| formula | space group | theory | remark | result |
|---|---|---|---|---|
| trigonal F₄LuNa | P3, #143 | HSE06 | - | magnetic moment 0.00 μB/formula unit |
| Hg3Ga6S11 | P1 | PBEsol | - | total magnetic moment per formula unit 0.00 μB |
| BaGaAlO4 | P21 | r²SCAN | - | total spin moment 0.00 μB per formula unit |
| Mg6Sn2Si | Immm | r²SCAN | - | total spin moment per formula unit 0.00 μB |
| tetragonal AlInTiY | P4mm, #99 | LDA | not the ground state | total spin moment 0.38 μB per formula unit |
| tetragonal NNb₁₃Zr | P4/nmm, #129 | r²SCAN | - | total magnetic moment per formula unit 0.00 μB |
| monoclinic GaO₄YZn | P2/m, #10 | r²SCAN | - | magnetic moment 0.00 μB/formula unit |
| tetragonal Fe₈PdRh₃ | P4/nmm, #129 | r²SCAN | the magnetic order is undecided | magnetic moment 27.10 μB/formula unit |
| hexagonal Ni₅Pd | P-62m, #189 | LDA | another spin order may be lower | total magnetic moment 3.51 μB/formula unit |
| tetragonal SnTa₃W₂ | P4/nmm, #129 | r2SCAN+rVV10 | - | total magnetic moment 0.00 μB per formula unit |
| monoclinic Ce₂O₁₀Yb₇ | P2/m, #10 | r2SCAN+U | the magnetic order is undecided | total spin moment per formula unit 1.70 μB |
| Co2O(PO4) | I41/amd | r²SCAN | - | total magnetic moment 0.00 μB per formula unit |